Simulation summary

crystal, symmetry, method, nearest neighbours (Cu–Se) [Å], nearest neighbours (Hf–Se) [Å], nearest neighbours (Na–Se) [Å]
NaCuHfSe₃, Pnma, DFT-r2SCAN, 2.42, 2.60, 3.01